Simulation summary

When rhombohedral ordered Ga0.5Al0.5Bi in No. 160 is calculated with r²SCAN+rVV10, the Ga 4s projected DOS at the Fermi level (states/eV per Ga atom) is 0.00, the Ga 4p projected DOS at the Fermi level (states/eV per Ga atom) is 0.003, the Al 3p projected DOS at the Fermi level (states/eV per Al atom) is 0.002, the Bi 6s projected DOS at the Fermi level (states/eV per Bi atom) is 0.00 and the Bi 6p projected DOS at the Fermi level (states/eV per Bi atom) is 0.011. When monoclinic P4 Zr7 in No. 12 is calculated with DFT (r2SCAN), the Zr 4d projected DOS at the Fermi level (states/eV per Zr atom) is 0.73 and the P 3p projected DOS at the Fermi level (states/eV per P atom) is 0.070. We ran r²SCAN+rVV10 on tetragonal gadolinium ditelluride in No. 129 and found that its Gd 5d projected DOS at the Fermi level (states/eV per Gd atom) is 0.097, its Gd 4f projected DOS at the Fermi level (states/eV per Gd atom) is 0.065, its Te 5s projected DOS at the Fermi level (states/eV per Te atom) is 0.011 and its Te 5p projected DOS at the Fermi level (states/eV per Te atom) is 0.20. We ran DFT (r2SCAN) on orthorhombic B4 Mo2 Nb1 Ta1 in No. 38 and found that its Ta 5d projected DOS at the Fermi level (states/eV per Ta atom) is 0.53, its Nb 4d projected DOS at the Fermi level (states/eV per Nb atom) is 0.67, its Mo 4d projected DOS at the Fermi level (states/eV per Mo atom) is 0.69 and its B 2p projected DOS at the Fermi level (states/eV per B atom) is 0.098. We ran DFT (r2SCAN) on Hf2Ir3Pt3 in Pmmm and found that its Hf 5d projected DOS at the Fermi level (states/eV per Hf atom) is 0.12, its Ir 5d projected DOS at the Fermi level (states/eV per Ir atom) is 0.70 and its Pt 5d projected DOS at the Fermi level (states/eV per Pt atom) is 0.42. When orthorhombic Ag10 Ga2 Sr1 in No. 69 is calculated with DFT (r2SCAN), the Sr 4d projected DOS at the Fermi level (states/eV per Sr atom) is 0.41, the Ag 4d projected DOS at the Fermi level (states/eV per Ag atom) is 0.042, the Ga 4s projected DOS at the Fermi level (states/eV per Ga atom) is 0.068 and the Ga 4p projected DOS at the Fermi level (states/eV per Ga atom) is 0.43. When Ti8C3As2N3 in P-3m1 is calculated with DFT (r2SCAN), the Ti 3d projected DOS at the Fermi level (states/eV per Ti atom) is 0.58, the C 2p projected DOS at the Fermi level (states/eV per C atom) is 0.063, the As 4s projected DOS at the Fermi level (states/eV per As atom) is 0.015, the As 4p projected DOS at the Fermi level (states/eV per As atom) is 0.25 and the N 2p projected DOS at the Fermi level (states/eV per N atom) is 0.086. We ran DFT (r2SCAN) on orthorhombic Pt1 Yb1 in No. 62 and found that its Yb 5d projected DOS at the Fermi level (states/eV per Yb atom) is 0.31, its Yb 4f projected DOS at the Fermi level (states/eV per Yb atom) is 3.75 and its Pt 5d projected DOS at the Fermi level (states/eV per Pt atom) is 0.15.